Computed values

[r2SCAN] Th₂Fe₁₇ in #166: per-atom electron population of the occupied Th(6d) states = 3.3, occupied Th 6d band center relative to the Fermi level = -2.63 eV, per-atom electron population of the occupied Th(5f) states = 0.6, occupied Th 5f band center relative to the Fermi level = -1.55 eV, per-atom electron population of the occupied Fe(3d) states = 6.7, occupied Fe 3d band center relative to the Fermi level = -2.54 eV
[r2SCAN] BaSn₅ in #71: per-atom electron population of the occupied Ba(5p) states = 6.0, occupied Ba 5p band center relative to the Fermi level = -13.84 eV, per-atom electron population of the occupied Sn(5s) states = 1.6, occupied Sn 5s band center relative to the Fermi level = -6.89 eV, per-atom electron population of the occupied Sn(5p) states = 2.6, occupied Sn 5p band center relative to the Fermi level = -2.72 eV
[r2SCAN] Ti₂VCoIr₂Al₂ in #115: V spin moment magnitude (with SOC) = 2.10 Bohr magnetons, Co spin moment magnitude (with SOC) = 1.47 Bohr magnetons, total spin magnetic moment with spin-orbit coupling = 4.01 μB per formula unit
[r2SCAN] Ti₂CuB₂ in #65: plasma frequency ωp = 3.93 eV, RMS Fermi velocity = 4.26 ×10⁵ m/s, product of electrical resistivity ρ and carrier mean free path λ = 14.0 ×10⁻¹⁶ Ω m², ħω_p,min = 3.21 eV, Drude plasma energy (maximum over directions) = 4.68 eV, product of resistivity and electron mean free path along the most favourable axis = 9.79 ×10⁻¹⁶ Ω m²
[HSE06] β-Si₃N₄ in #176, Ti_Si–P_Si complex (remark: some electrons of P_Si–Ti_Si(-5) may be the host's own; P_Si–Ti_Si(-5) may not be converged; shallow levels aren't counted): most negative stable charge state = -5 e
[HSE06] RbVF₄·2H₂O in #15: magnitude of the largest V magnetic moment within atomic spheres = 1.52 Bohr magnetons
[r2SCAN+rVV10] Si–Al–O glass (29.9 at.% Si, 4.1 at.% Al and 66 at.% O) (remark: a learned potential made the glass; the cells have voids): clamped-ion relative permittivity = 2.19, static dielectric constant (electronic + ionic) = 4.00
[r2SCAN] ScCoC₂ in #129, (001) surface (remark: on (001), with the saddle 0.01 eV below the gas): Ea(NH₃(g) dissociative adsorption, r2SCAN) = 0.00 eV
[r2SCAN] ordered Ba₀.₂₅Sr₀.₇₅O in #221: density = 5.260 g/cc, average nearest-neighbor distance = 2.636 Å, a = 5.272 Å, Ba–neighbour distance averaged over the 6 closest atoms = 2.636 Å, Sr–neighbour distance averaged over the 6 closest atoms = 2.636 Å
[r2SCAN] FeCoRhPt in I-4m2: ε2 at 3 eV excluding the intraband (Drude) term = 18, ε2 at 5 eV excluding the intraband (Drude) term = 6.4
[PBEsol] Cs₂YScSe₄ in #164: direction-averaged hole mass mh (harmonic mean) = 0.507 mₑ, isotropic shear modulus μ (Hill approximation) = 23.59 GPa, E_VRH = 59.17 GPa, c11 = 67.01 GPa, c12 = 24.87 GPa
[r2SCAN shifted to the HSE06 gap] NaTi₂N₃ in #63: index of refraction along a at a wavelength of 589 nm = 3.18, refractive index along the b axis at 589 nm = 2.30, refractive index n in the crystallographic c direction at λ = 589 nm = 3.17
[PBEsol] ordered In₂S₂Te₀.₅Se₀.₅ in #44, +1.5% [010]/[001] shear strain: lowest optical phonon frequency at Γ (imaginary shown as negative) = 32.70 cm⁻¹, average ε∞ = 5.633, direction-averaged n(0) = 2.373
[r2SCAN] ScMn₂GeC in #63: DOS at EF = 0.36 per eV per atom
[r2SCAN] K₃EuF₇ in #8: m(Eu) = 5.46 Bohr magnetons
[r2SCAN] EuMgNi₂Ge₂ in #164: plasma frequency ωp = 3.82 eV, RMS Fermi velocity = 4.08 ×10⁵ m/s, product of electrical resistivity ρ and carrier mean free path λ = 14.5 ×10⁻¹⁶ Ω m², ħω_p,min = 2.46 eV, Drude plasma energy (maximum over directions) = 4.35 eV, product of resistivity and electron mean free path along the most favourable axis = 11.3 ×10⁻¹⁶ Ω m²